Calculations on tetragonal copper cobalt tin sulphide (space group I-42m) with PBE+U (remark: in its own antiferromagnetic order) yield a total spin moment of 0.00 μB/formula unit.
Calculations on LaSiBO5 stillwellite (space group P3_1) with DFT-HSE06 yield a total magnetic moment per formula unit of 0.00 μB.
Calculations on orthorhombic BaTi2Mn2O9 (space group Pmmn) with PBE+U (remark: another spin order may be lower) yield a magnetic moment of 6.01 μB/formula unit.
With DFT-HSE06, we obtain for rhombohedral CoNiO3 (space group R-3) a magnetic moment per formula unit of 1.0 μB.
Calculations on trigonal Rh3CuGa2 (space group P-3m1) with DFT-r2SCAN yield a total spin moment of 0.00 μB per formula unit.
Calculations on orthorhombic Co2CrCGe (space group Cmcm) with DFT-PBE yield a magnetic moment of 0.00 μB per formula unit.
With DFT-PBE, we obtain for cubic protactinium(IV) oxide (space group Fm-3m) a net moment per formula unit of 0.00 μB.
With DFT-r2SCAN, we obtain for perovskite thallium manganese trifluoride a net magnetic moment of 0.00 μB/formula unit.
With DFT-r2SCAN, we obtain for triclinic CrV2O7 (space group P-1) (remark: the magnetic order is undecided) a total spin moment of 2.0 μB/formula unit.
With DFT-PBEsol, we obtain for L12 CoNi3 a M_tot per f.u. of 3.61 Bohr magnetons.
Calculations on cubic anhydrous beryllium sulfate (space group P-43n) with DFT-r2SCAN yield a M_tot per f.u. of 0.00 Bohr magnetons.
Calculations on cubic K2NaUCl6 (space group Fm-3m) with SOGGA (remark: another spin order may be lower) yield a net magnetic moment of 2.99 μB per formula unit.
Calculations on orthorhombic HfVO4 (space group Pmc2_1) with revTPSS (remark: another spin order may be lower) yield a total spin moment per formula unit of 1.00 μB.
With DFT-r2SCAN, we obtain for cubic Fe12CuN4 (space group Im-3) a total spin moment per formula unit of 11.78 μB.
Calculations on K3Na3Ni4O8 (space group P1) with r²SCAN+U (remark: the magnetic order is undecided) yield a total magnetic moment of 2.00 μB/formula unit.
Calculations on EuBi3V4O16 (space group P-4m2) with DFT-r2SCAN yield a total spin moment of 6.0 μB/formula unit.